Ba$_{2}$O$_{6}$SnZr (Fm-3m); r2SCAN meta-GGA; formation energy -3.10 eV/atom
Y2NiS (Cmcm), (010) surface; the study of adsorption in HSE06 (starting from r²SCAN's structures); adsorption energy of H by HSE06 -0.99 eV; adsorption energy of CO by HSE06 -2.252 eV; adsorption energy of H less that of CO by HSE06 1.26 eV
Pd6Au2Mg3Cd (I4mm); DFT (PBEsol); lowest optical phonon at the zone centre (negative if imaginary) 17.70 cm⁻¹
AsC$_{2}$GaSc$_{4}$ (P-6m2); r2SCAN meta-GGA; unscreened plasma energy of free electrons 4.57 eV; least unscreened plasma energy over polarisations 0.20 eV; lowest plasmon 13.33 eV; plasmonic quality −ε1/ε2 at 633 nm 0.10; sunlight absorbed by an opaque piece 46 %; daylight through a 10 nm film 34 %